DFT results

r²SCAN+rVV10 run on monoclinic GaLaS4Sr [No. 11] finished: distance between the nearest gallium and sulfur atoms = 2.24 Å, distance between the nearest lanthanum and sulfur atoms = 2.89 Å, distance between the nearest strontium and sulfur atoms = 2.95 Å
r²SCAN run on orthorhombic Ga2GeRh5 [No. 55] finished: distance between the nearest rhodium and germanium atoms = 2.42 Å, distance between the nearest rhodium and gallium atoms = 2.50 Å
r²SCAN run on epsilon-Cu15Si4 finished: distance between the nearest copper and silicon atoms = 2.41 Å, NN Cu–Cu separation = 2.46 Å
r²SCAN+U run on triclinic Cl2O11Pu2Te4 [No. 2] finished: distance between the nearest tellurium and oxygen atoms = 1.84 Å, distance between the nearest plutonium and oxygen atoms = 2.15 Å, distance between the nearest tellurium and chlorine atoms = 2.79 Å
r²SCAN run on AuZn [P2/m] finished: distance between the nearest gold and zinc atoms = 2.72 Å
r²SCAN run on hexagonal Rh3Ta4 [No. 191] finished: NN Ta–Ta separation = 2.45 Å, NN Rh–Rh separation = 2.57 Å, distance between the nearest tantalum and rhodium atoms = 2.86 Å
r²SCAN run on orthorhombic Ba2Ge5Rh4 [No. 63] finished: distance between the nearest rhodium and germanium atoms = 2.38 Å, distance between the nearest barium and germanium atoms = 3.36 Å
r²SCAN run on Zr2Be2Cd [Cmmm] finished: NN Be–Be separation = 2.10 Å, distance between the nearest beryllium and cadmium atoms = 2.55 Å, distance between the nearest zirconium and beryllium atoms = 2.69 Å
r²SCAN+U run on Ag2AlF7Ni weberite finished: distance between the nearest aluminum and fluorine atoms = 1.80 Å, distance between the nearest nickel and fluorine atoms = 1.99 Å, distance between the nearest silver and fluorine atoms = 2.37 Å
r²SCAN+rVV10 run on monoclinic Ag2K2S4Sn [No. 13] finished: distance between the nearest tin and sulfur atoms = 2.41 Å, distance between the nearest silver and sulfur atoms = 2.48 Å, distance between the nearest potassium and sulfur atoms = 3.21 Å
r²SCAN run on Nb2V4Ge3C3 [C2/c] finished: distance between the nearest vanadium and carbon atoms = 2.04 Å, distance between the nearest niobium and carbon atoms = 2.16 Å, distance between the nearest vanadium and germanium atoms = 2.63 Å
r²SCAN+U run on trigonal BiFeO6Pt [No. 163] finished: distance between the nearest iron and oxygen atoms = 1.99 Å, distance between the nearest platinum and oxygen atoms = 1.99 Å, distance between the nearest bismuth and oxygen atoms = 2.18 Å